First-principles data

Formula & Space group & Theory & n-type DOS effective mass m$_{d}$* at the HSE06 level [m₀] \\
\hline
RuBeSi & I4mm & HSE06 with spin-orbit coupling where it matters, at 300 K & 1.40 \\